We ran PET-OMAD-S (machine-learned potential) on RuBaN3 (Pmc21, no. 26) and found that its volume of the unit cell is 185.9 Å³ and its number of formula units Z is 2. When OsMn2Si (F-43m, no. 216) is calculated with OFR2 (remark: not the ground state), the volume of the unit cell is 190.0 Å³, the number of atoms in the cell is 16 and the volume per atom is 11.87 Å³. When Ni2PdMn (P4/mmm, no. 123) is calculated with PET-OMat-S (machine-learned potential), the cell volume is 50.27 Å³ and the number of formula units Z is 1. When Mg3Ba2Li (R-3m, no. 166) is calculated with r2SCAN, the volume of the unit cell (hexagonal axes) is 620.8 Å³, the number of atoms in the cell is 18 and the volume per atom is 34.49 Å³.